Compound & Symmetry & Functional & Result \\
\hline
Mg2BN2Cl & C2/c & hybrid DFT (HSE06) & unit cell volume 358.9 Å³; number of atoms in the cell 24; volume per atom 14.96 Å³ \\
triclinic Fe9Ga7O24 & P1, No. 1 & r2SCAN+U & unit cell volume 420.0 Å³; number of formula units Z 1 \\